Within DFT (LDA), the (110) face of VCrMnSi in F-43m, cubic (8.0 Å thick film) (remark: doubtful) is found to have an electron work function of 4.69 eV.
The (100) face of L21 Pd2TiAl (TiAl-terminated, with 2 Pd beneath) was studied in DFT-r2SCAN, where its electron work function equals 3.92 eV.
Within optB88-vdW, the (001) face of AuZn5 in P2_1/m, monoclinic (11.3 Å thick film) is found to have an electron work function of 4.12 eV.
Within DFT-r2SCAN, the (100) face of Ta5Ni4P4 in I4/m, tetragonal (terminated by a half layer of Ta, with P beneath) is found to have an electron work function of 4.42 eV.